[PBEsol] Cu2BeSiS4 (No. 121): lowest optical phonon at the zone centre (negative if imaginary) = 105.4 cm⁻¹, mean linear thermal expansion coefficient at 300 K = 6.989 10⁻⁶/K, mean Grüneisen parameter at 300 K = 0.949, heat capacity at constant pressure at 300 K = 168.40 J/(mol K), entropy at 298.15 K = 193.92 J/(mol K)
[r²SCAN] Sr2ScPd7P3 (I-4m2): energy above hull = 15 meV/atom, cohesive energy = 4.53 eV/atom, states at Fermi level = 0.35 per eV per atom, unenhanced Sommerfeld coefficient = 10.7 mJ/(mol K²), density = 7.56 g/cm³
[r²SCAN, quasi-harmonic to first order, at constant pressure, with the electrons' part, if any] Pt3W (No. 194): heat capacity at constant pressure at 300 K by r2SCAN = 100.0 J/(mol K)
[PBEsol+DMFT] CoRhW2 (No. 139): electronic heat capacity coefficient γ = 5.360 mJ/(mol K²)
[r²SCAN] Ga5PtIr4 (No. 123): energy above hull = 43 meV/atom, cohesive energy = 5.29 eV/atom, states at Fermi level = 0.22 per eV per atom, unenhanced Sommerfeld coefficient = 5.2 mJ/(mol K²), density = 15.48 g/cm³, formation energy with spin-orbit coupling = -0.421 eV/atom
[r²SCAN] HoCu4Ag (F-43m): energy above hull = 0.0 meV/atom, states at Fermi level = 0.56 per eV per atom, unenhanced Sommerfeld coefficient = 7.92 mJ/(mol K²), density = 9.97 g/cm³
[PBEsol+DMFT] NiIr (No. 141): electronic heat capacity coefficient γ = 6.474 mJ/(mol K²)
[r²SCAN] RhNi4Ti (No. 191): energy above hull = 84 meV/atom, cohesive energy = 5.08 eV/atom, states at Fermi level = 0.88 per eV per atom, unenhanced Sommerfeld coefficient = 12.54 mJ/(mol K²), density = 9.05 g/cm³
[r²SCAN] RhHf3Si3 (No. 63): energy above hull = 0.0 meV/atom, cohesive energy = 6.48 eV/atom, states at Fermi level = 0.25 per eV per atom, unenhanced Sommerfeld coefficient = 4.20 mJ/(mol K²), density = 10.45 g/cm³, formation energy with spin-orbit coupling = -0.973 eV/atom
[r²SCAN] La2PtZn3Al4 (P-4m2): energy above hull = 48 meV/atom, cohesive energy = 3.88 eV/atom, states at Fermi level = 0.40 per eV per atom, unenhanced Sommerfeld coefficient = 9.4 mJ/(mol K²), density = 6.51 g/cm³, formation energy with spin-orbit coupling = -0.641 eV/atom
[r²SCAN+U] MnAsO4·H2O (No. 15): isochoric heat capacity (50 K) = 18.0 J/(mol K), isochoric heat capacity (100 K) = 54.0 J/(mol K), isochoric heat capacity (200 K) = 105.3 J/(mol K), isochoric heat capacity (298 K) = 136.8 J/(mol K), isochoric heat capacity (600 K) = 180.0 J/(mol K), isochoric heat capacity (1000 K) = 198.9 J/(mol K)
[r²SCAN] AuCoLa2N (No. 123): energy above hull = 109 meV/atom, cohesive energy = 5.02 eV/atom, states at Fermi level = 0.54 per eV per atom, unenhanced Sommerfeld coefficient = 6.40 mJ/(mol K²), density = 8.88 g/cm³, formation energy with spin-orbit coupling = -0.871 eV/atom
[r²SCAN] AuAgCa4N (No. 63): energy above hull = 58 meV/atom, cohesive energy = 3.43 eV/atom, states at Fermi level = 0.31 per eV per atom, unenhanced Sommerfeld coefficient = 5.18 mJ/(mol K²), density = 4.62 g/cm³, formation energy with spin-orbit coupling = -0.662 eV/atom
[r²SCAN] ZrMnFe (Imma): energy above hull = 53 meV/atom, cohesive energy = 4.66 eV/atom, states at Fermi level = 0.76 per eV per atom, unenhanced Sommerfeld coefficient = 5.37 mJ/(mol K²), density = 7.29 g/cm³
[PBEsol, harmonic, at constant volume] CoFe3Si4 (No. 143): harmonic heat capacity at 298 K by PBEsol = 166.4 J/(mol K)
[r²SCAN+rVV10] amorphous Zr0.61Si0.29Y0.1O1.95 (remark: a learned potential made the glass): vibrational entropy at 300 K = 2.13 k_B per atom, zero-point energy = 78.0 meV/atom
[PBEsol+DMFT] Al6CoRu4Fe (No. 38) (remark: not the ground state): electronic heat capacity coefficient γ = 63.04 mJ/(mol K²)
[r²SCAN] BaBiGaO4 (P21/m): isochoric heat capacity (50 K) = 45.5 J/(mol K), isochoric heat capacity (100 K) = 81.9 J/(mol K), isochoric heat capacity (200 K) = 121.8 J/(mol K), isochoric heat capacity (298 K) = 143.5 J/(mol K), isochoric heat capacity (600 K) = 165.2 J/(mol K), isochoric heat capacity (1000 K) = 170.8 J/(mol K)
[r²SCAN] Ta2Ni3Zn (P63/mmc): energy above hull = 68 meV/atom, cohesive energy = 5.44 eV/atom, states at Fermi level = 0.77 per eV per atom, unenhanced Sommerfeld coefficient = 10.92 mJ/(mol K²), density = 12.77 g/cm³, formation energy with spin-orbit coupling = -0.216 eV/atom
[r²SCAN] Cu3Co3S8 (R-3m): energy above hull = 35 meV/atom, cohesive energy = 3.95 eV/atom, states at Fermi level = 0.51 per eV per atom, unenhanced Sommerfeld coefficient = 16.8 mJ/(mol K²), density = 4.82 g/cm³
[PET-OMAD-S (machine-learned potential)] germanium diarsenide (GeAs2) (No. 205): lowest optical phonon at the zone centre (negative if imaginary) = 74.60 cm⁻¹, mean linear thermal expansion coefficient at 300 K = 16.59 10⁻⁶/K, mean Grüneisen parameter at 300 K = 1.661, heat capacity at constant pressure at 300 K = 73.17 J/(mol K), entropy at 298.15 K = 108.48 J/(mol K)
[r²SCAN] Sn2AlPd6 (No. 189): energy above hull = 4 meV/atom, cohesive energy = 4.48 eV/atom, states at Fermi level = 0.33 per eV per atom, unenhanced Sommerfeld coefficient = 7.02 mJ/(mol K²), density = 10.25 g/cm³, formation energy with spin-orbit coupling = -0.617 eV/atom
[PET-MAD, harmonic, at constant volume, on a structure that the potential relaxed and DFT didn't] AuCoCuSe3 (No. 156): harmonic heat capacity at 298 K by a learned potential = 139.8 J/(mol K)
[r²SCAN] Sc3AlN (Cmmm): energy above hull = 84 meV/atom, cohesive energy = 5.21 eV/atom, states at Fermi level = 0.53 per eV per atom, unenhanced Sommerfeld coefficient = 6.30 mJ/(mol K²), density = 3.38 g/cm³